Computed values

[r2SCAN+rVV10] BiSb4S8 (F-43m): E above hull = 155 meV per atom, E_coh = 3.13 eV/atom, N(EF) = 0.72 per eV per atom, unrenormalised electronic heat capacity coefficient = 22.2 mJ/(mol K²), theoretical density = 4.35 g cm⁻³, energy of formation including the spin-orbit interaction = -0.147 eV/atom